Computed values

compound, space group, method, remark, magnetic moment [μB per formula unit]
SnLaLiSb, No. 129, r2SCAN+rVV10, -, 0.00
Ti₂NbHfO₈, No. 65, DFT-PBEsol, another spin order may be lower, 0.75
Al₅CuMo₂, No. 134, DFT-r2SCAN, -, 0.00
TaOI₃, No. 12, r2SCAN+rVV10, -, 0.00
AgCuMn2Sb2, P-4m2, DFT-PBE, -, 0.00
Na3YIBr5, Fdd2, r2SCAN+rVV10, -, 0.00
Pt4Ga7, P-43m, DFT-r2SCAN, -, 0.00
WFeCl₆, No. 8, r2SCAN+U+rVV10, the magnetic order is undecided, 0.00
GaPb₂SbO₆, No. 225, DFT-r2SCAN, -, 0.00
SnBaS₂, No. 31, r2SCAN+rVV10, -, 0.00
AgIrCe₂, No. 11, DFT-r2SCAN, the magnetic order is undecided, 2.03
NiFe₂O₃, No. 12, PBE+U, -, 0.00
LaAlGeSe4, Ama2, DFT-r2SCAN, -, 0.00
VGa3, I4/mmm, DFT-r2SCAN, -, 0.00
PdCo, No. 166, RPBE, -, 2.16
AlBiS₃, No. 11, r2SCAN+rVV10, -, 0.00
Hf₂Cu₃NaO₆, No. 12, optB86b-vdW, -, 0.00
PbRuO3, Pnma, DFT-HSE06, -, 2.0
Au₁₅Ag₄₀Pt, No. 1, DFT-r2SCAN, -, 0.00
Pb₂TiZr₃O₄, No. 38, r2SCAN+rVV10, another spin order may be lower, 1.74
SnInNaTe₄, No. 82, DFT-r2SCAN, -, 0.00
γ-FeO₂H, No. 36, r2SCAN+U+rVV10, -, 0.00
chalcopyrite SnMgP₂, -, r2SCAN+rVV10, -, 0.00
Pa₃Sb, No. 221, DFT-r2SCAN, -, 0.00
Ni₂PdCo₃, No. 10, DFT-PBEsol, another spin order may be lower, 6.92
CaCu3O4, Pm-3n, r2SCAN+U+rVV10, -, 0.00
Am₃CeO₈, No. 166, DFT-r2SCAN, -, 15.0
V₂Rb₇F₁₁, No. 65, r2SCAN+U, -, 0.00
VNiO₃, No. 2, DFT-r2SCAN, -, 0.00
ZrAg₃Te₄, No. 215, r2SCAN+rVV10, -, 0.00
SnTiCu₂O₆, No. 25, r2SCAN+D3(BJ), not the ground state, 2.0
Sn₂Ru₂Fe₂TaY, No. 115, DFT-r2SCAN, -, 0.00